First-principles data

Q: What does TASK give for FeAgCu2 intermetallic (space group I-4m2) (remark: another spin order may be lower)?
A: The net magnetic moment is 3.24 μB/formula unit.

Task: estimate the r2SCAN result for FeCoMn4 intermetallic (space group P21/m) (remark: doubtful; another spin order may be lower).
Answer: net magnetic moment 10.69 μB/formula unit